Calculated properties

Compound  Symmetry  Theory  Remark  Result
cesium fluoride  No. 194  r²SCAN  -  cell volume (4 atoms) 106.8 Å³
NiB36N36  No. 12  r2SCAN+rVV10  -  conventional cell volume 1314 Å³; number of atoms in the cell 146
Mn4Y3CaO12  No. 6  r2SCAN+U  -  unit cell volume 221.4 Å³; number of atoms in the cell 20
Cr3Si-type RhNb3  -  r²SCAN  -  unit cell volume (Z = 2) 136.4 Å³
AlGa2As3  No. 156  GGA-PBEsol  -  unit cell volume (6 atoms) 136.6 Å³; volume per atom 22.77 Å³
Li2ZnSnS4  Pc  r2SCAN+rVV10  -  unit cell volume (16 atoms) 337.6 Å³; volume per atom 21.10 Å³
Cd3TeSSe  Cm  Stillinger-Weber (force field)  -  unit-cell volume 687.3 Å³; number of formula units Z 4
beta-indium(III) selenide  -  r2SCAN+D3(BJ)  -  unit-cell volume (hexagonal axes) 381.7 Å³; number of formula units Z 3
Fe2Nd2O3Se2  No. 139  PET-OMat-S (machine-learned potential)  -  conventional cell volume 316.1 Å³; number of atoms in the cell 18
TiRe2Al  Fm-3m  GGA-PBEsol  -  cell volume V 229.8 Å³; number of formula units Z 4; volume per atom 14.36 Å³
AlV2O4  No. 141  GGA-PBE  -  unit cell volume 284.5 Å³; number of formula units Z 4
Zn3MgTe4  No. 156  HSE  -  cell volume 241.4 Å³; number of formula units Z 1
NbNaN2  No. 166  GGA-PBEsol  -  unit cell volume (hexagonal axes, 12 atoms) 141.2 Å³; volume per atom 11.77 Å³
LaY3PSbBi2  No. 6  r2SCAN+D3(BJ)  -  unit cell volume 237.2 Å³; number of atoms in the cell 8; volume per atom 29.64 Å³
ThLi2TeO6  No. 4  r²SCAN  -  unit cell volume (Z = 2) 255.2 Å³
Zn6SeTe5  No. 156  PET-OMAD-S+D3(BJ) (machine-learned potential)  -  unit-cell volume 313.0 Å³; number of formula units Z 1
FeInO3  No. 221  PET-OMat-S (machine-learned potential)  -  cell volume 57.97 Å³; number of formula units Z 1
Co4Fe3Si  No. 139  r²SCAN  -  unit-cell volume (Z = 2) 179.4 Å³
MnDySi  No. 62  r²SCAN  -  conventional cell volume 227.6 Å³; number of formula units Z 4
La4InGa  C2/m  r²SCAN  -  unit cell volume 370.3 Å³; number of formula units Z 2
Rb2PdH2  I4/mmm  r²SCAN  -  cell volume V (10 atoms) 236.8 Å³
Rb3CsH4Se4  No. 1  MACE-MPA-0 (machine-learned potential)  doubtful: it relaxed to a cell whose proportions differ from the given one's by over 8%  conventional cell volume 365.7 Å³; number of formula units Z 1; volume per atom 30.48 Å³
PtGeO4  No. 65  r²SCAN  -  unit-cell volume 121.4 Å³; number of formula units Z 2
WCo7  Fm-3m  HSE  doubtful  unit cell volume (32 atoms) 394.7 Å³